AcCu₂H₆K (#15) | r2SCAN meta-GGA | hole mass (at 9° from c): 0.75 m_e | hole mass (along b): 1.1 m_e | hole mass (at 9° from the normal to the bc plane): 1.6 m_e